First-principles data

According to perturbation theory for the dielectric response (r2SCAN), Tl2BaS2 in R-3m has a high-frequency relative permittivity used in polaron modelling of 6.91.